Simulation summary

Task: estimate the r2SCAN meta-GGA result for CoMnP2 (space group Pmn2_1, no. 31).
Answer: quadrupole coupling size (Co) 7.23 MHz and highest NQR line (Co) 1.54 MHz

Task: estimate the r2SCAN meta-GGA result for HfZr2Ni4Bi4 (space group I-42m).
Answer: quadrupole coupling size (Zr) 3.50 MHz, highest NQR line (Zr) 1.05 MHz, field gradient Vzz (Ni) -3.12 ×10²¹ V/m², field gradient's asymmetry (Ni) 0.17, quadrupole coupling size (Ni) 12.2 MHz and highest NQR line (Ni) 6.15 MHz

Task: estimate the r2SCAN meta-GGA result for Cr2Ti3Si3 (space group P6_3/mcm, no. 193).
Answer: quadrupole coupling size (Cr) 7.98 MHz, highest NQR line (Cr) 3.99 MHz, field gradient Vzz (Si) 2.92 ×10²¹ V/m² and field gradient's asymmetry (Si) 0.10

Task: estimate the r2SCAN meta-GGA result for AgCo2Ti2 (space group P4/mbm, no. 127).
Answer: quadrupole coupling size (Co) 34.9 MHz, highest NQR line (Co) 7.48 MHz, field gradient Vzz (Ag) 10.7 ×10²¹ V/m² and field gradient's asymmetry (Ag) 0.00